Task: estimate the PET-MAD-S 1.6 (machine-learned potential) result for AuSn2 (C2/m).
Answer: volume of the unit cell 286.5 Å³, number of atoms in the cell 12 and volume per atom 23.87 Å³

Task: estimate the PET-OMAD-S (machine-learned potential) result for AgIn (P63/mmc).
Answer: unit cell volume (Z = 2) 88.92 Å³

Q: What does r2SCAN+rVV10 give for Pr2PdBi4 (P-4m2)?
A: The conventional cell volume (Z = 1) is 206.2 Å³.

Task: estimate the r²SCAN result for CdY2Ag (P4/mmm).
Answer: volume of the conventional unit cell 99.80 Å³ and number of atoms in the cell 4

Q: What does r²SCAN give for YCrCo6 (P4/mmm) (remark: doubtful)?
A: The conventional cell volume (Z = 1) is 102.1 Å³ and the volume per atom is 12.77 Å³.

Q: What does r2SCAN+U give for delafossite CuCoO2 (R-3m)?
A: The volume of the unit cell (hexagonal axes) is 117.7 Å³, the number of formula units Z is 3 and the volume per atom is 9.810 Å³.

Q: What does r2SCAN+U give for RuV(BO3)2 (R-3)?
A: The cell volume (hexagonal axes) is 273.3 Å³ and the number of atoms in the cell is 30.

Task: estimate the r2SCAN+U result for CuV4O11 (Cm).
Answer: cell volume V (Z = 2) 369.0 Å³

Task: estimate the r²SCAN result for O3-LCO.
Answer: conventional cell volume (hexagonal axes, Z = 3) 96.79 Å³

Q: What does r²SCAN give for Sc2RhAl (P4/mmm)?
A: The volume of the conventional unit cell is 71.80 Å³ and the number of atoms in the cell is 4.

Task: estimate the HSE06 result for Rh2RuAl4 (R3m).
Answer: unit cell volume (hexagonal axes) 301.6 Å³ and number of atoms in the cell 21

Task: estimate the PBEsol result for YAgSn (P63mc).
Answer: unit cell volume 137.6 Å³ and number of atoms in the cell 6

Q: What does r²SCAN give for KLaSiSe4 (P21)?
A: The cell volume V (Z = 2) is 416.6 Å³.

Q: What does HSE06 give for RbBa2F5 (R3m)?
A: The cell volume (hexagonal axes, Z = 3) is 512.9 Å³.

Q: What does PBE give for PtSiCSn (P3m1)?
A: The unit cell volume (Z = 2) is 133.5 Å³ and the volume per atom is 16.68 Å³.

Q: What does PET-OMat-S (machine-learned potential) give for Cd3Al3Bi3SeS2 (Cm)?
A: The unit cell volume (24 atoms) is 731.2 Å³ and the volume per atom is 30.47 Å³.

Task: estimate the r²SCAN result for Hf2ZrSiSe8 (P-42m).
Answer: volume of the unit cell (Z = 1) 272.3 Å³

Task: estimate the PET-MAD-S 1.6 (machine-learned potential) result for Mg4BiSbN6 (Cm).
Answer: unit-cell volume (24 atoms) 337.7 Å³ and volume per atom 14.07 Å³

Q: What does HSE06 give for HfZrO4 (P21212)?
A: The unit cell volume is 148.0 Å³ and the number of atoms in the cell is 12.

Task: estimate the r2SCAN+SOC result for W2Ti4C5Si (P3m1).
Answer: volume of the conventional unit cell (12 atoms) 136.0 Å³

Q: What does CHGNet 0.3.0 (machine-learned potential) give for magnesium cyanamide (R-3m)?
A: The conventional cell volume (hexagonal axes) is 135.6 Å³, the number of atoms in the cell is 12 and the volume per atom is 11.30 Å³.

Task: estimate the SevenNet-l3i5 (machine-learned potential) result for Ca2GaTaO6 (I4/m).
Answer: cell volume (Z = 2) 238.7 Å³ and volume per atom 11.94 Å³

Q: What does r²SCAN give for Ir3Pt5P3 (Pmmm)?
A: The volume of the conventional unit cell is 326.9 Å³ and the number of atoms in the cell is 22.

Q: What does PET-OMAD-S (machine-learned potential) give for Ti3InSi2 (P4/mmm)?
A: The unit cell volume is 92.94 Å³, the number of atoms in the cell is 6 and the volume per atom is 15.49 Å³.

Task: estimate the PBEsol result for Ta4MgC2As (P-6m2).
Answer: unit-cell volume 117.9 Å³ and number of formula units Z 1

Q: What does r2SCAN+rVV10 give for GeV3OS4 (P2/m)?
A: The volume of the unit cell (Z = 8) is 1199 Å³.

Q: What does r2SCAN+rVV10 give for LaSbTe (P4/nmm)?
A: The conventional cell volume (Z = 2) is 186.3 Å³.

Task: estimate the r²SCAN result for TaOsIrBe (F-43m).
Answer: volume of the unit cell 222.6 Å³ and number of formula units Z 4

Task: estimate the r2SCAN+rVV10 result for BaPtAl2 (R3m).
Answer: unit cell volume (hexagonal axes) 302.3 Å³, number of formula units Z 3 and volume per atom 25.19 Å³

Task: estimate the r²SCAN result for ScRu2Sn (P4/mmm).
Answer: unit cell volume 65.52 Å³ and number of atoms in the cell 4

Task: estimate the r²SCAN result for MgScZr (I4mm).
Answer: volume of the conventional unit cell (6 atoms) 140.7 Å³ and volume per atom 23.45 Å³

Q: What does HSE06 give for BaSrB2F10 (Imm2)?
A: The conventional cell volume is 375.4 Å³ and the number of atoms in the cell is 28.